First-principles data

Within r2SCAN, Ba₃SrSe₃Te in Immm, No. 71 is found to have a volume of the unit cell of 594.6 Å³, a number of formula units Z of 2 and a volume per atom of 37.16 Å³.

Within PET-OMAD-S (machine-learned potential), Cd₃Sn₃S₂Se₄ in P3̄m1, No. 164 is found to have a conventional cell volume of 279.1 Å³ and a number of formula units Z of 1.

Within PBE, MgZn₅O₆ in P3m1, No. 156 is found to have a unit cell volume (12 atoms) of 148.4 Å³.

Within r2SCAN, Sc₂Fe₃Si in P6₃/mmc, No. 194 is found to have a volume of the conventional unit cell of 173.9 Å³ and a number of formula units Z of 2.